Pb₂SeTe (P4/mmm) / MACE-MPA-0 (machine-learned potential) / volume: 33 Å³/atom
YScMg₆ intermetallic (P4/mmm) / r2SCAN / volume: 24 Å³/atom
Rb₄SiO₄ (I4̄) / r²SCANh / volume: 21 Å³/atom
YPd9Ag2 (P4/mmm) / r2SCAN / volume: 16 Å³/atom
CdTeS₃ (P2₁/c) / r2SCAN / volume: 27 Å³/atom
lutetium nickel germanide LuNi₄Ge (F4̄3m) / PET-OMat-S (machine-learned potential) / volume: 13 Å³/atom
Hg3Zn3Se4Te2 (Cm) / PET-OMat-S (machine-learned potential) / volume: 29 Å³/atom
Ge₃Si₁₁ (R3m), uniaxial [11̄00] strain of +1.6% / r2SCAN / volume: 21 Å³/atom
Sr11Ga4Sn3 (Fm-3m) / PBEsol / volume: 34 Å³/atom
barium calcium aluminum oxide Ba₃CaAl₈O₁₆ (P3̄1m) / r2SCAN / volume: 14 Å³/atom
Y3CSe2 (Fddd) / r2SCAN / volume: 21 Å³/atom
Co₄Ni intermetallic (Immm), biaxially strained by +0.8% in the (100) plane / PET-OMat-S (machine-learned potential) / volume: 11 Å³/atom